S [R-3], (4-1-32) surface by r²SCAN+rVV10 -> surface energy 0.2 J/m2
Ba2Sc2O5(2 1 0) slab [#55] by DFT (r2SCAN) -> surface energy 0.9 J/m2